First-principles data

* Cs$_2$Na(CO$_3$)$_2$ (space group R$\bar{3}$m, no. 166): r2SCAN electrons per atom (filled shells, Cs 5p) 5.9, band centre from the Fermi level (filled shells, Cs 5p) -6.80 eV, electrons per atom (filled shells, C 2p) 1.4, band centre from the Fermi level (filled shells, C 2p) -5.91 eV, electrons per atom (filled shells, O 2p) 4.8, band centre from the Fermi level (filled shells, O 2p) -3.18 eV
* Ti-Ir-Ga compound Ti$_{11}$Ir$_4$Ga$_9$ (space group Cmmm, no. 65): r2SCAN electrons per atom (filled shells, Ga 4p) 2.5, band centre from the Fermi level (filled shells, Ga 4p) -3.33 eV
* Sc-Zr-Ga-Al compound ScZrGaAl (space group P2/m, no. 10): r2SCAN electrons per atom (filled shells, Ga 4p) 2.3, band centre from the Fermi level (filled shells, Ga 4p) -2.65 eV, electrons per atom (filled shells, Al 3p) 2.3, band centre from the Fermi level (filled shells, Al 3p) -2.65 eV
* Cr$_2$RuSe$_4$ (chromium ruthenium selenide) (space group P$\bar{1}$, no. 2): r2SCAN electrons per atom (filled shells, Cr 3d) 4.9, band centre from the valence band top (filled shells, Cr 3d) -2.44 eV, electrons per atom (filled shells, Ru 4d) 7.0, band centre from the valence band top (filled shells, Ru 4d) -3.00 eV, electrons per atom (filled shells, Se 4p) 4.4, band centre from the valence band top (filled shells, Se 4p) -3.38 eV
* LaRhTe (lanthanum rhodium telluride) (space group P3m1, no. 156): r2SCAN electrons per atom (filled shells, Te 5s) 1.6, band centre from the Fermi level (filled shells, Te 5s) -12.42 eV, electrons per atom (filled shells, Te 5p) 4.2, band centre from the Fermi level (filled shells, Te 5p) -4.34 eV
* Ta2GaC (space group R3m): r2SCAN electrons per atom (filled shells, Ta 5d) 3.9, band centre from the Fermi level (filled shells, Ta 5d) -3.68 eV, electrons per atom (filled shells, Ga 4s) 1.1, band centre from the Fermi level (filled shells, Ga 4s) -6.89 eV, electrons per atom (filled shells, Ga 4p) 2.2, band centre from the Fermi level (filled shells, Ga 4p) -3.58 eV
* Ag-Zn-Ga compound Ag$_2$ZnGa$_8$ (space group C2/m, no. 12): r2SCAN electrons per atom (filled shells, Ag 4d) 9.7, band centre from the Fermi level (filled shells, Ag 4d) -5.47 eV, electrons per atom (filled shells, Zn 3d) 9.9, band centre from the Fermi level (filled shells, Zn 3d) -7.93 eV, electrons per atom (filled shells, Ga 4s) 1.2, band centre from the Fermi level (filled shells, Ga 4s) -5.94 eV
* La$_4$NS$_3$ (space group Cmmm, no. 65): r2SCAN electrons per atom (filled shells, S 3p) 4.5, band centre from the Fermi level (filled shells, S 3p) -4.45 eV
* NiAu2GeO4 (space group P2/m): r2SCAN+U electrons per atom (filled shells, Ni 3d) 8.2, band centre from the valence band top (filled shells, Ni 3d) -4.03 eV, electrons per atom (filled shells, Au 5d) 9.5, band centre from the valence band top (filled shells, Au 5d) -3.60 eV, electrons per atom (filled shells, Ge 4s) 0.6, band centre from the valence band top (filled shells, Ge 4s) -9.87 eV
* BaAgVTe$_3$ (barium silver vanadium telluride) (space group P2$_1$/m, no. 11): r2SCAN+rVV10 electrons per atom (filled shells, Ag 4d) 9.9, band centre from the Fermi level (filled shells, Ag 4d) -4.58 eV, electrons per atom (filled shells, Ba 5p) 6.0, band centre from the Fermi level (filled shells, Ba 5p) -13.60 eV, electrons per atom (filled shells, V 3d) 3.7, band centre from the Fermi level (filled shells, V 3d) -1.43 eV
* Sc-Ni-In compound Sc$_6$NiIn$_2$ (space group P$\bar{6}$2m, no. 189): r2SCAN electrons per atom (filled shells, In 5p) 2.8, band centre from the Fermi level (filled shells, In 5p) -1.87 eV
* NaYPuCl6 (space group P-31c): r2SCAN+U electrons per atom (filled shells, Cl 3p) 5.5, band centre from the valence band top (filled shells, Cl 3p) -5.73 eV
* Ca-Rh-In compound Ca$_2$RhIn$_6$ (space group P$\bar{3}$m1, no. 164): r2SCAN electrons per atom (filled shells, Rh 4d) 8.5, band centre from the Fermi level (filled shells, Rh 4d) -2.16 eV, electrons per atom (filled shells, In 5s) 1.2, band centre from the Fermi level (filled shells, In 5s) -5.53 eV, electrons per atom (filled shells, In 5p) 2.2, band centre from the Fermi level (filled shells, In 5p) -2.90 eV
* C11H8Fe2O7Te2 (space group P-1): r2SCAN+rVV10 electrons per atom (filled shells, O 2p) 4.4, band centre from the valence band top (filled shells, O 2p) -5.81 eV, electrons per atom (filled shells, Te 5s) 1.8, band centre from the valence band top (filled shells, Te 5s) -10.27 eV, electrons per atom (filled shells, Te 5p) 3.9, band centre from the valence band top (filled shells, Te 5p) -1.91 eV
* TiAu6In2 (space group C2/m): r2SCAN electrons per atom (filled shells, In 5p) 2.5, band centre from the Fermi level (filled shells, In 5p) -4.16 eV
* Mg$_2$CoRuAs$_2$ (magnesium cobalt ruthenium arsenide) (space group Ibam, no. 72): r2SCAN electrons per atom (filled shells, As 4p) 4.1, band centre from the Fermi level (filled shells, As 4p) -4.54 eV